DFT results

1. orthorhombic Pu2PdNaS4 (Cmcm): r2SCAN meta-GGA magnetic moment per atom 1.1 μB/atom
2. tetragonal Ta2ZrHfSi2 (I4mm): r2SCAN meta-GGA mean Bader charge on hafnium atoms 1.40 e, mean Bader charge on zirconium atoms 1.41 e, mean Bader charge on tantalum atoms 0.36 e, mean Bader charge on silicon atoms -1.76 e
3. tetragonal GaZn2Ir4Zr (P4/mmm): r2SCAN meta-GGA N(EF) 0.18 per eV per atom
4. monoclinic Pt3IrSi4 (Pm), 193Ir Mössbauer parameters: r2SCAN meta-GGA δIS (Ir, rel. to Ir metal) -0.31 mm/s